AsGeInS (R3m, No. 160), (01-18) facet; r2SCAN (remark: may be polar); surface formation energy 0.6 J/m²
Rb17Fe5O16 (Cm); r2SCAN+U; bulk modulus B_0 42 GPa
Cs2NaSb (P63/mmc, No. 194); r2SCAN+rVV10; hole effective mass in the ab plane 3.3 m0; hole effective mass along c 3.3 m0
Cd2ZrF8 (I-42m); r2SCAN; energy above the convex hull 15 meV per atom; cohesive energy (E_coh) 4.55 eV atom⁻¹; density 5.26 g/cm^3
GdO4Sr2 (Pbam, No. 55); r2SCAN; bulk/shear modulus ratio 2.24; longitudinal wave velocity 5.17 km s⁻¹; transverse sound velocity 2.74 km s⁻¹; average sound velocity 3.06 km s⁻¹; characteristic Debye temperature Θ 361 K; κ_ph,min 0.93 W/(m K)
Al2TeO6 (P42/mnm), (110) surface, ending in 3 O over Al4Te2O6; r2SCAN; height of occupied surface states above the valence-band maximum (VBM) 1.29 eV; onset of empty surface states below the bulk CB edge 1.55 eV; mean in-plane tensile surface stress 1.0 N/m
Ca2IrO6Y (P21/c, No. 14), (010) facet, top layer O, then O; r2SCAN; local magnetic moment of the topmost Ir atoms 0.88 μ_B
Ag5As (Cmmm, No. 65); r2SCAN; ΔE_f 0.1 eV atom⁻¹
I-42d ZnSnP2(101) on I-42d AgInS2(101), fit 2; r2SCAN+rVV10; minimum distance across the interface 2.12 Å
Bi2O5S (P1, No. 1); HSE06; calculated VBM–CBM gap 3.2 eV
tetragonal barium lead oxide (I4/mcm, No. 140); r2SCAN; density 8.27 g/cm^3; vs lab value: BaPbO3 (perovskite type): density 8.352 g/cm³ (X-ray cell volume)
AuHf (P4/nmm, No. 129); r2SCAN; interstitial electron count per f.u. 0.05